crystal & symmetry & system & method & remark & result \\
\hline
ordered Hf₀.₅Zr₀.₅O₂ & No. 7 & yttrium-gallium pair (Y_Zr–Ga_Hf), an ordered alloy & r2SCAN & the host may rearrange around Ga_Hf–Y_Zr(+1) & donor level (0/+1) above E_v -0.08 eV \\
Ag2PdRuF8 & P-1 & - & r2SCAN & - & stiffness matrix element C24 -2.4 GPa; stiffness matrix element C25 0.0 GPa; stiffness matrix element C26 -11.1 GPa; stiffness matrix element C34 -0.9 GPa; stiffness matrix element C35 -5.9 GPa; stiffness matrix element C36 -9.5 GPa \\
H as an interstitial at the interface of Pt(001) on GaN(0001) & - & 1.42×10¹⁴ per cm² & HSE06 & the reference site may not be converged; a lone dopant may differ; an idealized interface; the same calculation in r2SCAN failed its lab check on Si and Ge & segregation energy E_seg from the GaN interior -2.47 eV; segregation energy from bulk Pt -0.68 eV; energy of transfer from bulk GaN to bulk platinum -1.79 eV \\
Na₂GeIr₂S₆ & No. 12 & - & r2SCAN & - & effective mass of electrons 1.70 mₑ \\